First-principles data

crystal & space group & case & theory & γ$_{surf}$ [J m⁻²] \\
\hline
triclinic Ta$_{35}$WN$_{18}$ & P1, triclinic & (1$\bar{2}$0) surface plane & r2SCAN & 2.99 \\
orthorhombic SrO$_3$ & Aea2, orthorhombic & (010) surface plane & r2SCAN & 0.58 \\
rhombohedral La$_3$Au$_4$ & R$\bar{3}$, rhombohedral & (11$\bar{2}$0) surface plane & r2SCAN & 0.90 \\
orthorhombic GdFeNi$_2$Cu$_2$ & Cmmm, orthorhombic & (131) surface plane & r2SCAN & 1.75 \\